{"formula": "strontium calcium zinc phosphide (SrCaZnP2)", "sg": "Cmc21", "case": "Pm atom occupying a Ca lattice site", "xc": "r2SCAN with HSE06 band edges", "remark": "4f levels left out", "transition level above valence band (+1/0) [eV]": 0.97, "transition level below conduction band (+1/0) [eV]": 0.03}
{"formula": "YPt2Sn intermetallic", "sg": "P21/m", "xc": "r²SCAN", "states at the Fermi level [per eV per atom]": 0.36}
{"formula": "lithium chromium titanium oxide (Li4Cr3Ti5O16)", "sg": "Cm", "xc": "r2SCAN+U", "mean Bader charge (Li) [e]": 0.89, "mean Bader charge (Cr) [e]": 1.85, "mean Bader charge (Ti) [e]": 2.32, "mean Bader charge (O) [e]": -1.29}
{"formula": "Ca2AgPt3 intermetallic", "sg": "R-3m", "xc": "HSE06", "formation energy [eV/atom]": -0.81}
{"formula": "Mg5CrSe6", "sg": "C2/m", "xc": "r2SCAN shifted to the HSE06 gap", "refractive index at 589 nm (at 30° from c)": 2.27, "refractive index at 589 nm (along b)": 2.38, "refractive index at 589 nm (at 11° from a)": 2.51}
{"formula": "lithium manganese oxide (Li3Mn3O8)", "sg": "P4332", "xc": "r²SCAN", "largest atomic moment [μB]": 2.32, "magnetisation [T]": 0.71, "lead of parallel spins over the best other order [meV per magnetic atom]": 28}
{"formula": "silver tin phosphide (Ag4SnP10)", "sg": "R3m", "xc": "r2SCAN+SOC", "remark": "The undoped crystal's own electrons and holes change the coefficient by 10 μV/K or more up to 10²⁰ per cm³ at 300 K, up to 10²⁰ at 600 K and up to 10²⁰ at 900 K, and the second set's often at heavier doping and lower temperature too. Those values, of which some even have their sign reversed, hang on the overlap, and on giving electrons and holes the same relaxation time. r2SCAN can close a real gap. HSE06 gives these bands no gap", "undoped Seebeck coefficient with scattering by density of states (300 K) [μV/K]": -26, "undoped Seebeck coefficient with scattering by density of states (600 K) [μV/K]": -50, "undoped Seebeck coefficient with scattering by density of states (900 K) [μV/K]": -51}
{"formula": "CaLaCuGe", "sg": "F-43m", "xc": "r²SCAN", "mean Bader charge (Ca) [e]": 1.34, "mean Bader charge (La) [e]": 1.34, "mean Bader charge (Cu) [e]": -0.96, "mean Bader charge (Ge) [e]": -1.72}
{"formula": "cesium magnesium palladium fluoride (CsMgPdF6)", "sg": "Imma", "xc": "r²SCAN", "nearest neighbours (Mg–F) [Å]": 1.91, "nearest neighbours (Pd–F) [Å]": 1.96, "nearest neighbours (Cs–F) [Å]": 3.06}
{"formula": "YBS3O12", "sg": "C2/c", "case": "B-site vacancy", "xc": "r2SCAN with HSE06 band edges", "remark": "further charges may be stable", "zero phonon line (electron capture at charge -2) [eV]": 3.40, "relaxation energy (electron capture at charge -2) [eV]": 1.75, "mean phonon energy (electron capture at charge -2) [meV]": 99, "classical barrier to nonradiative capture (electron capture at charge -2) [eV]": 0.39, "emission peak if radiative (electron capture at charge -2) [eV]": 1.65, "emission width at 300 K (electron capture at charge -2) [eV]": 1.00}
{"formula": "CeCu2In intermetallic", "sg": "Fm-3m", "case": "neutral In-site vacancy, 32-atom cell, μi = μi(pure element)", "xc": "PBEsol", "formation energy [eV]": 3.15}
{"formula": "MgPt3 intermetallic", "sg": "R-3m", "case": "(10-11) surface plane", "xc": "r²SCAN", "remark": "perhaps lowered by a distortion", "surface energy [J/m2]": 1.33}